crystal & symmetry & case & functional & result \\
\hline
lithium magnesium aluminum sulfide (LiMg$_{2}$AlS$_{4}$) & No. 31 & - & r2SCAN & principal component of the electric field gradient at the lithium site 0.035 ×10²¹ V/m²; EFG asymmetry (Li) 0.31; absolute value of the nuclear quadrupole coupling constant of lithium 0.034 MHz; highest Li NQR frequency 0.017 MHz; principal component of the electric field gradient at the magnesium site 0.20 ×10²¹ V/m²; EFG asymmetry (Mg) 0.75 \\
LaPtPdIn intermetallic & No. 187 & (11-20) surface plane, slab thickness = 6.9 Å & r2SCAN & mean nearest-neighbor separation 2.787 Å; height difference between the highest and lowest nuclei in the film 4.917 Å; min. internuclear distance 2.670 Å \\
La$_{12}$Fe$_{6}$Bi intermetallic & No. 204 & - & r2SCAN & principal component of the electric field gradient at the lanthanum site -11.0 ×10²¹ V/m²; EFG asymmetry (La) 0.16; absolute value of the nuclear quadrupole coupling constant of lanthanum 54.8 MHz; highest La NQR frequency 11.7 MHz; principal component of the electric field gradient at the iron site -4.63 ×10²¹ V/m²; EFG asymmetry (Fe) 0.83 \\
Nb2AlC MAX phase & P63/mmc & spin-orbit: if heavy & r2SCAN & lowest principal value of ρ$_{e}$-ph at room temperature from r2SCAN with any correction for spin-orbit interaction 11.85 uOhm cm; ρ$_{max}$/ρ$_{min}$ over directions (r2SCAN, SOC-corrected where applicable) 5.01; ρ$_{ph}$(77 K) from Ziman's formula (r2SCAN, with any SOC correction) 1.56 uOhm cm; (1/ρ)(dρ/dT) of the phonon-limited resistivity at room temperature in r2SCAN with any SOC correction 0.425 % per K; electron Drude lifetime τ$_{D}$ at room temperature from r2SCAN, with spin–orbit correction if any 13.4 fs; Drude plasma energy at the r2SCAN level, with any correction for the spin-orbit interaction 4.76 eV \\